First-principles data

1. HgMnSe2 [R3m]: PBE (remark: doubtful) cell volume V (hexagonal axes, 12 atoms) 336.9 Å³